{"compound": "HfTiPd₄Al₂", "space_group": "P6̄m2", "system": "Ge substitutional on Al (Ge_Al), 1/8 substitution", "method": "DFT-r2SCAN", "density of states within about 0.4 eV of the Fermi level [states/eV per atom]": 0.531}
{"compound": "Mg₂Nb₁₆C₉", "space_group": "C2/m", "system": "pair arrangement: intermediate", "method": "DFT-r2SCAN", "density of states within about 0.4 eV of the Fermi level [states/eV per atom]": 0.491, "interaction energy of the pair (negative for attraction) [eV]": -0.204}
{"compound": "HfZrAs₂S₂", "space_group": "C2", "method": "r²SCAN+SOC", "density of states within about 0.4 eV of the Fermi level [states/eV per atom]": 0.161}
{"compound": "SnGePbSi₅", "space_group": "Cm", "method": "TPSS", "density of states within about 0.4 eV of the Fermi level [states/eV per atom]": 0.083}
{"compound": "TaNb₃Mo", "space_group": "P1̄", "system": "vanadium substitutional on Ta, 1/6 substitution", "method": "DFT-PBEsol", "density of states within about 0.4 eV of the Fermi level [states/eV per atom]": 1.109}
{"compound": "HfTaC₂", "space_group": "R3̄m", "system": "Nb substitutional on Ta (Nb_Ta), 1/7 substitution", "method": "revTPSS", "density of states within about 0.4 eV of the Fermi level [states/eV per atom]": 0.275}
{"compound": "Hf2Cr3Ir", "space_group": "P63/mmc", "method": "HISS", "density of states within about 0.4 eV of the Fermi level [states/eV per atom]": 0.640}
{"compound": "HfNb₃C₄", "space_group": "Cmmm", "method": "DFT (LDA)", "density of states within about 0.4 eV of the Fermi level [states/eV per atom]": 0.338}
{"compound": "AgCu₂", "space_group": "Fd3̄m", "system": "In substitutional on Ag (In_Ag), 1/8 substitution", "method": "DFT (LDA)", "density of states within about 0.4 eV of the Fermi level [states/eV per atom]": 0.327}
{"compound": "Nb₂CSe₂", "space_group": "P3̄m1", "system": "neutral Nb interstitial (Nbᵢ), supercell size: 35 atoms", "method": "r²SCAN+SOC", "density of states within about 0.4 eV of the Fermi level [states/eV per atom]": 0.418}
{"compound": "TaRu2Pt", "space_group": "P4/mmm", "system": "neutral Pt vacancy, 32-atom cell", "method": "DFT-HSE06", "density of states within about 0.4 eV of the Fermi level [states/eV per atom]": 0.548}
{"compound": "Ba₃Au₂Zn₂P₄", "space_group": "P3̄m1", "system": "8 GPa", "method": "v2-sregTM", "density of states within about 0.4 eV of the Fermi level [states/eV per atom]": 0.187}